{"formula": "Mg6Te5Se", "sg": "C2/m", "case": "-3.6% uniaxial strain along [010], other dimensions held", "xc": "r²SCAN", "directional harmonic mean hole mass ⟨1/mh*⟩⁻¹ [mₑ]": 0.354, "elastic strain energy [meV atom⁻¹]": 11.11, "uniaxial stress (tension positive) [GPa]": -4.073}
{"formula": "NaAgAu2Se2", "sg": "C2/m", "xc": "HLE16", "directional harmonic mean hole mass ⟨1/mh*⟩⁻¹ [mₑ]": 0.959}
{"formula": "RbNa2H3", "sg": "Immm", "xc": "GGA-PBEsol", "directional harmonic mean hole mass ⟨1/mh*⟩⁻¹ [mₑ]": 1.717, "arithmetic mean of the Voigt and Reuss shear moduli [GPa]": 12.68, "VRH-averaged elastic modulus E [GPa]": 30.68, "Poisson's ratio (Voigt–Reuss–Hill average)": 0.209, "longitudinal wave speed cL in a polycrystal [km/s]": 4.084}
{"formula": "triclinic Mg3PbZn2S6", "sg": "P1, no. 1", "case": "in the Mg3HgZn2S6 lattice", "xc": "GGA-PBEsol", "directional harmonic mean hole mass ⟨1/mh*⟩⁻¹ [mₑ]": 0.961}
{"formula": "monoclinic GaBiSe", "sg": "P21/m, no. 11", "xc": "r²SCAN+D3(BJ)", "directional harmonic mean hole mass ⟨1/mh*⟩⁻¹ [mₑ]": 0.142}
{"formula": "monoclinic Li2LaRhO4", "sg": "P2/m, no. 10", "xc": "optB88-vdW", "directional harmonic mean hole mass ⟨1/mh*⟩⁻¹ [mₑ]": 3.602}
{"formula": "Cs2SnCl4I2", "sg": "I4/mmm", "xc": "r²SCAN", "directional harmonic mean hole mass ⟨1/mh*⟩⁻¹ [mₑ]": 1.223, "maximum phonon frequency at Γ (simulation cell) [cm^-1]": 279.4}
{"formula": "orthorhombic Cu2ZnSiS2Se2", "sg": "Fmm2, no. 42", "xc": "SCAN+rVV10", "directional harmonic mean hole mass ⟨1/mh*⟩⁻¹ [mₑ]": 0.463}
{"formula": "triclinic C16H12O2Se9", "sg": "P-1, no. 2", "xc": "r²SCAN+D3(BJ)", "directional harmonic mean hole mass ⟨1/mh*⟩⁻¹ [mₑ]": 1.939}
{"formula": "Cd3Zn3Se2Te4", "sg": "Cm", "xc": "LDA", "remark": "doubtful: the gap is so narrow that the bands may be inverted", "directional harmonic mean hole mass ⟨1/mh*⟩⁻¹ [mₑ]": 0.120}
{"formula": "triclinic Cd6S2Te3Se", "sg": "P1, no. 1", "xc": "r²SCAN", "directional harmonic mean hole mass ⟨1/mh*⟩⁻¹ [mₑ]": 0.266}
{"formula": "NaScTe2", "sg": "R-3m", "xc": "r²SCAN", "directional harmonic mean hole mass ⟨1/mh*⟩⁻¹ [mₑ]": 0.307, "arithmetic mean of the Voigt and Reuss shear moduli [GPa]": 22.46, "VRH-averaged elastic modulus E [GPa]": 55.61, "elastic constant C11 [GPa]": 75.45, "elastic constant C12 [GPa]": 19.94}
{"formula": "rhombohedral RaSrSeTe", "sg": "R3m, no. 160", "xc": "SCAN+rVV10", "directional harmonic mean hole mass ⟨1/mh*⟩⁻¹ [mₑ]": 0.481}
{"formula": "monoclinic W2MoS5Se", "sg": "Cm, no. 8", "xc": "SCAN+rVV10", "directional harmonic mean hole mass ⟨1/mh*⟩⁻¹ [mₑ]": 0.746}
{"formula": "SrSnZr2O6", "sg": "R3", "case": "at 4 GPa", "xc": "r²SCAN", "remark": "doubtful", "directional harmonic mean hole mass ⟨1/mh*⟩⁻¹ [mₑ]": 2.786}
{"formula": "trigonal LaPtSbO6", "sg": "P312, no. 149", "xc": "r²SCAN", "remark": "doubtful", "directional harmonic mean hole mass ⟨1/mh*⟩⁻¹ [mₑ]": 2.232}